First-principles data

- Cl2FOP [P21/c], external pressure of 4 GPa: HSE06+D3(BJ) lowest optical phonon frequency at Γ (imaginary shown as negative) 47.32 1/cm
- AsBaNi [P213]: r2SCAN Fermi-level DOS projected onto Ba 5d orbitals (per eV per Ba atom) 0.25, Fermi-level DOS projected onto Ni 3d orbitals (per eV per Ni atom) 0.61, Fermi-level DOS projected onto As 4s orbitals (per eV per As atom) 0.016, Fermi-level DOS projected onto As 4p orbitals (per eV per As atom) 0.38
- As2GaPd7 [I4/mmm]: r2SCAN Ga-site V_zz -1.45 ×10²¹ V/m², Ga-site field-gradient asymmetry parameter 0.00, magnitude of the Ga quadrupole coupling constant 5.99 MHz, frequency of the uppermost Ga NQR line 2.99 MHz, As-site V_zz -3.59 ×10²¹ V/m², As-site field-gradient asymmetry parameter 0.00
- WPt2 [Immm]: HISS lowest optical phonon frequency at Γ (imaginary shown as negative) 118.2 1/cm
- CuFeO3 [R-3], (0001) surface, 18.2 Å thin film: r2SCAN (remark: not the ground state) maximum spin magnetic moment on a single atom 1.996 Bohr magnetons
- CuGaPdRh [F-43m]: r2SCAN (remark: metallic, and in good metals electrons carry most of the heat) K/G 2.60, speed of longitudinal sound waves 5.28 km/s, S-wave velocity V_S 2.66 km/s, mean sound speed 2.99 km/s, Debye temperature 375 K, minimum lattice thermal conductivity κ_min 1.1 W/m-K
- ordered In0.25Ga0.75N [P-43m], antisite In on the Ga sublattice (In_Ga), μ_i fixed by the host's decomposition phases: r²SCAN with HSE06 band edges energy of formation for net charge 0 with the electron chemical potential at the VBM 0.16 eV
- tetragonal Sr3SiO5(110) covered by tetragonal CuBS2(101): r²SCAN+rVV10 with HSE06 band edges valence band offset (CuBS2 relative to Sr3SiO5) 0.400 eV, conduction band offset (CuBS2 relative to Sr3SiO5) -2.48 eV